Calculated properties

amorphous hafnium aluminum zirconium oxide (Al/(Hf+Al+Zr) = 0.12, Zr/(Hf+Al+Zr) = 0.05) | r²SCAN+rVV10 (remark: a learned potential made the glass) | material density: 8.817 g/cc | tensile modulus: 156.665 GPa | average number of nearest neighbors per cation: 6.279 | average bond distance: 2.082 Å | formation energy: -3.674 eV/atom